crystal & space group & theory & net magnetic moment [μB/formula unit] \\
\hline
Nb5Si3 & I4/mcm & PBE & 0.00 \\
Ti$_{2}$O$_{3}$(NO$_{3}$)$_{2}$ & C2/m & r²SCAN+U+rVV10 & 0.00 \\
NaYS2 & R-3m & r2SCAN & 0.00 \\
NaMo$_{2}$O$_{4}$ & C2/m & r²SCAN+rVV10 & 0.00 \\